Crystal  Symmetry  Theory  Electronic heat capacity coefficient γ [mJ/(mol K²)]
ordered YNi2SiAs0.5P0.5  Amm2, no. 38  PBEsol+DMFT  5.815